MoWSe3Te (space group No. 164), antimony substitutional on tellurium (SbTe), sublattice concentration 1/8; PET-OMat-S+D3(BJ) (machine-learned potential); substitution energy E_sub: 0.65 eV
NbLa3O7 (space group No. 63), bismuth substitutional on niobium (BiNb), sublattice concentration 1/4; DFT-r2SCAN; substitution energy E_sub: 7.25 eV
Y2VPO8 (space group I-4m2), Sb substituting for P, 1 in 4; DFT-HSE06 (remark: doubtful: it includes the strain energy of another functional's geometry); substitution energy E_sub: 5.44 eV
GaCo2Cr Heusler alloy, iron substitutional on chromium (FeCr), sublattice concentration 1/8; DFT-r2SCAN; substitution energy E_sub: -0.67 eV
Ga6As5Sb (space group Pmm2), Sn substituting for As (site 2 of 3), 1 in 20; DFT-PBEsol (remark: doubtful); substitution energy E_sub: 1.26 eV
In3PAs2 (space group No. 6), germanium substitutional on phosphorus (GeP) (site 1 of 2), sublattice concentration 1/4; DFT (LDA) (remark: doubtful: it includes the strain energy of another functional's geometry); substitution energy E_sub: 1.19 eV
Heusler GaCo2Fe, niobium substitutional on gallium (NbGa), sublattice concentration 1/8; DFT-PBEsol; substitution energy E_sub: 1.01 eV
Sc5SbSe4 (space group No. 12), sulfur substitutional on selenium (SSe) (site 1 of 2), sublattice concentration 1/12; DFT-HSE06; substitution energy E_sub: -0.52 eV
L12 FeNi3, rhenium substitutional on nickel (ReNi), sublattice concentration 1/24; DFT (LDA) (remark: doubtful: it includes the strain energy of another functional's geometry); substitution energy E_sub: 0.64 eV
Ti4Co7Ge6 (space group Im-3m), Ga substituting for Co (6-fold site), 1 in 14; PET-OMat-S (machine-learned potential); substitution energy E_sub: 2.47 eV
Pd2B (space group No. 58), aluminum substitutional on palladium (AlPd), sublattice concentration 1/16; DFT-HSE06 (remark: doubtful: it includes the strain energy of another functional's geometry); substitution energy E_sub: 0.88 eV
AlPS3Se (space group No. 1), mercury substitutional on aluminum (HgAl), sublattice concentration 1/6; DFT-PBEsol; substitution energy E_sub: 2.92 eV